Computed values

r2SCAN meta-GGA gives Cu2Au3Zn4 in C2/m a 44 component of the elastic stiffness tensor in Voigt notation of 58.6 GPa, a 55 component of the elastic stiffness tensor in Voigt notation of 28.0 GPa, a 66 component of the elastic stiffness tensor in Voigt notation of 50.8 GPa, a 15 component of the elastic stiffness tensor in Voigt notation of 7.8 GPa, a 25 component of the elastic stiffness tensor in Voigt notation of 1.1 GPa and a 35 component of the elastic stiffness tensor in Voigt notation of -13.2 GPa.
r2SCAN meta-GGA predicts that ScPtIn5 in P4/mmm, No. 123 has a 11 component of the elastic stiffness tensor in Voigt notation of 130 GPa, a 12 component of the elastic stiffness tensor in Voigt notation of 43.9 GPa, a 13 component of the elastic stiffness tensor in Voigt notation of 61.2 GPa, a 33 component of the elastic stiffness tensor in Voigt notation of 118 GPa, a 44 component of the elastic stiffness tensor in Voigt notation of 15.3 GPa and a 66 component of the elastic stiffness tensor in Voigt notation of 24.7 GPa.
r2SCAN+U and HSE06 predicts that CaLaFeCrO6 in Pc, No. 7 has a 46 component of the elastic stiffness tensor in Voigt notation of 0.8 GPa.
r2SCAN meta-GGA predicts that ZrAg2 in Cmcm, No. 63 has a 44 component of the elastic stiffness tensor in Voigt notation of 12.5 GPa, a 55 component of the elastic stiffness tensor in Voigt notation of 47.9 GPa and a 66 component of the elastic stiffness tensor in Voigt notation of 51.2 GPa.
r2SCAN meta-GGA predicts that Zr3ZnGa3 in C2/m, No. 12 has a 44 component of the elastic stiffness tensor in Voigt notation of 118 GPa, a 55 component of the elastic stiffness tensor in Voigt notation of 68.9 GPa, a 66 component of the elastic stiffness tensor in Voigt notation of 82.3 GPa, a 15 component of the elastic stiffness tensor in Voigt notation of -0.1 GPa, a 25 component of the elastic stiffness tensor in Voigt notation of -2.1 GPa and a 35 component of the elastic stiffness tensor in Voigt notation of 2.2 GPa.
r2SCAN+U predicts that GeV2O6 in P-1 has a 45 component of the elastic stiffness tensor in Voigt notation of 0.4 GPa, a 46 component of the elastic stiffness tensor in Voigt notation of 2.8 GPa and a 56 component of the elastic stiffness tensor in Voigt notation of -3.5 GPa.
r2SCAN meta-GGA gives TaSbO5 in C2/c, No. 15 a 11 component of the elastic stiffness tensor in Voigt notation of 547 GPa, a 12 component of the elastic stiffness tensor in Voigt notation of 66.5 GPa, a 13 component of the elastic stiffness tensor in Voigt notation of 138 GPa, a 22 component of the elastic stiffness tensor in Voigt notation of 457 GPa, a 23 component of the elastic stiffness tensor in Voigt notation of 150 GPa and a 33 component of the elastic stiffness tensor in Voigt notation of 329 GPa.
r2SCAN meta-GGA gives CaPtAgGa2 in P4/nmm a 11 component of the elastic stiffness tensor in Voigt notation of 98.5 GPa, a 12 component of the elastic stiffness tensor in Voigt notation of 74.8 GPa, a 13 component of the elastic stiffness tensor in Voigt notation of 83.1 GPa, a 33 component of the elastic stiffness tensor in Voigt notation of 130 GPa, a 44 component of the elastic stiffness tensor in Voigt notation of 30.2 GPa and a 66 component of the elastic stiffness tensor in Voigt notation of 23.4 GPa.
r2SCAN+rVV10 gives Er7IrI12 in R-3, No. 148 a 15 component of the elastic stiffness tensor in Voigt notation of -0.5 GPa.
r2SCAN meta-GGA predicts that Ti6Sn2O in P-3m1, No. 164 has a 11 component of the elastic stiffness tensor in Voigt notation of 188 GPa, a 12 component of the elastic stiffness tensor in Voigt notation of 134 GPa, a 13 component of the elastic stiffness tensor in Voigt notation of 76.9 GPa, a 33 component of the elastic stiffness tensor in Voigt notation of 238 GPa, a 44 component of the elastic stiffness tensor in Voigt notation of 53.5 GPa and a 14 component of the elastic stiffness tensor in Voigt notation of -33.0 GPa.
r2SCAN meta-GGA gives La4Zr3O12 in P-1, No. 2 a 24 component of the elastic stiffness tensor in Voigt notation of 12.8 GPa, a 25 component of the elastic stiffness tensor in Voigt notation of -3.6 GPa, a 26 component of the elastic stiffness tensor in Voigt notation of -12.8 GPa, a 34 component of the elastic stiffness tensor in Voigt notation of 12.0 GPa, a 35 component of the elastic stiffness tensor in Voigt notation of -2.7 GPa and a 36 component of the elastic stiffness tensor in Voigt notation of -0.3 GPa.
r2SCAN meta-GGA predicts that Pd2Ag3Au4 in C2/m has a 11 component of the elastic stiffness tensor in Voigt notation of 191 GPa, a 12 component of the elastic stiffness tensor in Voigt notation of 129 GPa, a 13 component of the elastic stiffness tensor in Voigt notation of 109 GPa, a 22 component of the elastic stiffness tensor in Voigt notation of 171 GPa, a 23 component of the elastic stiffness tensor in Voigt notation of 128 GPa and a 33 component of the elastic stiffness tensor in Voigt notation of 183 GPa.
r2SCAN meta-GGA gives HfTaCo in Fmmm a 44 component of the elastic stiffness tensor in Voigt notation of 30.0 GPa, a 55 component of the elastic stiffness tensor in Voigt notation of 61.3 GPa and a 66 component of the elastic stiffness tensor in Voigt notation of 39.6 GPa.
r2SCAN+U gives Bi2MnCrO6 in P1, No. 1 a 45 component of the elastic stiffness tensor in Voigt notation of -1.8 GPa, a 46 component of the elastic stiffness tensor in Voigt notation of 3.3 GPa and a 56 component of the elastic stiffness tensor in Voigt notation of 8.6 GPa.
r2SCAN meta-GGA predicts that Ta3W in P2/m, No. 10 has a 11 component of the elastic stiffness tensor in Voigt notation of 311 GPa, a 12 component of the elastic stiffness tensor in Voigt notation of 180 GPa, a 13 component of the elastic stiffness tensor in Voigt notation of 180 GPa, a 22 component of the elastic stiffness tensor in Voigt notation of 321 GPa, a 23 component of the elastic stiffness tensor in Voigt notation of 188 GPa and a 33 component of the elastic stiffness tensor in Voigt notation of 321 GPa.
r2SCAN+U+rVV10 predicts that (VO)2F4·3H2O in C2/c, No. 15 has a 46 component of the elastic stiffness tensor in Voigt notation of -0.2 GPa.
r2SCAN meta-GGA predicts that Sc3Rh2Cu in P4/mmm, No. 123 has a 11 component of the elastic stiffness tensor in Voigt notation of 209 GPa, a 12 component of the elastic stiffness tensor in Voigt notation of 85.5 GPa, a 13 component of the elastic stiffness tensor in Voigt notation of 93.7 GPa, a 33 component of the elastic stiffness tensor in Voigt notation of 182 GPa, a 44 component of the elastic stiffness tensor in Voigt notation of 54.0 GPa and a 66 component of the elastic stiffness tensor in Voigt notation of 50.6 GPa.
r2SCAN meta-GGA gives Fe8Co2Ni in C2/m, No. 12 a 46 component of the elastic stiffness tensor in Voigt notation of 0.2 GPa.
r2SCAN meta-GGA gives Ti3Ru4Si in R-3m, No. 166 a 11 component of the elastic stiffness tensor in Voigt notation of 416 GPa, a 12 component of the elastic stiffness tensor in Voigt notation of 157 GPa, a 13 component of the elastic stiffness tensor in Voigt notation of 169 GPa, a 33 component of the elastic stiffness tensor in Voigt notation of 397 GPa, a 44 component of the elastic stiffness tensor in Voigt notation of 149 GPa and a 14 component of the elastic stiffness tensor in Voigt notation of 24.4 GPa.
r2SCAN+rVV10 predicts that SrPTe3 in P2_1/c, No. 14 has a 11 component of the elastic stiffness tensor in Voigt notation of 45.0 GPa, a 12 component of the elastic stiffness tensor in Voigt notation of 22.0 GPa, a 13 component of the elastic stiffness tensor in Voigt notation of 21.2 GPa, a 22 component of the elastic stiffness tensor in Voigt notation of 43.1 GPa, a 23 component of the elastic stiffness tensor in Voigt notation of 23.3 GPa and a 33 component of the elastic stiffness tensor in Voigt notation of 44.8 GPa.
r2SCAN meta-GGA gives LiDyO2 in Pnma, No. 62 a 44 component of the elastic stiffness tensor in Voigt notation of 55.3 GPa, a 55 component of the elastic stiffness tensor in Voigt notation of 78.3 GPa and a 66 component of the elastic stiffness tensor in Voigt notation of 50.5 GPa.
r2SCAN+rVV10 gives C22H42Si2 in P-1, No. 2 a 45 component of the elastic stiffness tensor in Voigt notation of 2.6 GPa, a 46 component of the elastic stiffness tensor in Voigt notation of -3.3 GPa and a 56 component of the elastic stiffness tensor in Voigt notation of -5.2 GPa.
r2SCAN+rVV10 gives ZrNiBi in Pmma, No. 51 (remark: elastically unstable) a 11 component of the elastic stiffness tensor in Voigt notation of 116 GPa, a 12 component of the elastic stiffness tensor in Voigt notation of 70.3 GPa, a 13 component of the elastic stiffness tensor in Voigt notation of 24.9 GPa, a 22 component of the elastic stiffness tensor in Voigt notation of 163 GPa, a 23 component of the elastic stiffness tensor in Voigt notation of 12.6 GPa and a 33 component of the elastic stiffness tensor in Voigt notation of 65.7 GPa.
r2SCAN meta-GGA predicts that Li5Ni3N3 in P-62m, No. 189 has a 11 component of the elastic stiffness tensor in Voigt notation of 95.1 GPa, a 12 component of the elastic stiffness tensor in Voigt notation of 21.9 GPa, a 13 component of the elastic stiffness tensor in Voigt notation of 31.9 GPa, a 33 component of the elastic stiffness tensor in Voigt notation of 614 GPa and a 44 component of the elastic stiffness tensor in Voigt notation of 26.5 GPa.
r2SCAN meta-GGA gives Sc4CPS2 in P2/m, No. 10 a 11 component of the elastic stiffness tensor in Voigt notation of 226 GPa, a 12 component of the elastic stiffness tensor in Voigt notation of 57.5 GPa, a 13 component of the elastic stiffness tensor in Voigt notation of 63.0 GPa, a 22 component of the elastic stiffness tensor in Voigt notation of 228 GPa, a 23 component of the elastic stiffness tensor in Voigt notation of 63.5 GPa and a 33 component of the elastic stiffness tensor in Voigt notation of 210 GPa.
r2SCAN+U predicts that LuMoO4 in C2/c, No. 15 has a 46 component of the elastic stiffness tensor in Voigt notation of -7.5 GPa.
r2SCAN+rVV10 gives (NH4)2(N2H6)(SO4)2 in P-1, No. 2 a 44 component of the elastic stiffness tensor in Voigt notation of 12.0 GPa, a 55 component of the elastic stiffness tensor in Voigt notation of 16.3 GPa, a 66 component of the elastic stiffness tensor in Voigt notation of 12.5 GPa, a 14 component of the elastic stiffness tensor in Voigt notation of -3.3 GPa, a 15 component of the elastic stiffness tensor in Voigt notation of 6.8 GPa and a 16 component of the elastic stiffness tensor in Voigt notation of 3.3 GPa.
r2SCAN meta-GGA predicts that Y6Mg5Al in Cmmm has a 44 component of the elastic stiffness tensor in Voigt notation of 51.4 GPa, a 55 component of the elastic stiffness tensor in Voigt notation of 50.7 GPa and a 66 component of the elastic stiffness tensor in Voigt notation of 14.6 GPa.
r2SCAN meta-GGA predicts that CaMg2In in Pmmn, No. 59 has a 11 component of the elastic stiffness tensor in Voigt notation of 85.4 GPa, a 12 component of the elastic stiffness tensor in Voigt notation of 11.7 GPa, a 13 component of the elastic stiffness tensor in Voigt notation of 28.4 GPa, a 22 component of the elastic stiffness tensor in Voigt notation of 79.4 GPa, a 23 component of the elastic stiffness tensor in Voigt notation of 27.9 GPa and a 33 component of the elastic stiffness tensor in Voigt notation of 40.4 GPa.
r2SCAN meta-GGA gives Ho3ReO7 in C222_1, No. 20 a 44 component of the elastic stiffness tensor in Voigt notation of 99.3 GPa, a 55 component of the elastic stiffness tensor in Voigt notation of 86.0 GPa and a 66 component of the elastic stiffness tensor in Voigt notation of 70.8 GPa.
r2SCAN+rVV10 predicts that C24H24MnN6O8S2 in P-1, No. 2 has a 44 component of the elastic stiffness tensor in Voigt notation of 10.3 GPa, a 55 component of the elastic stiffness tensor in Voigt notation of 20.4 GPa, a 66 component of the elastic stiffness tensor in Voigt notation of 9.6 GPa, a 14 component of the elastic stiffness tensor in Voigt notation of -2.5 GPa, a 15 component of the elastic stiffness tensor in Voigt notation of 6.6 GPa and a 16 component of the elastic stiffness tensor in Voigt notation of -2.6 GPa.
r2SCAN+rVV10 predicts that TmSb in Fm-3m, No. 225 has a 11 component of the elastic stiffness tensor in Voigt notation of 172 GPa, a 12 component of the elastic stiffness tensor in Voigt notation of 18.7 GPa and a 44 component of the elastic stiffness tensor in Voigt notation of 30.9 GPa.